Within HSE06+D3, ZrSnSSe3 [Pm] is found to have an average volume per atom of 26 Å3/atom.
When CaCl2 (deformed rutile, Pnnm) is measured, the static permittivity is 10.5. cotunnite-type calcium dichloride [Pnma, orthorhombic] was studied in DFT (PBEsol), where its low-frequency dielectric constant equals 14.